Computed values

[r2SCAN] CsCl-type TbZn: magnetic moment at the terbium sites with 4f moments omitted = 0.10 μ_B, magnetic moment at the zinc sites with 4f moments omitted = 0.03 μ_B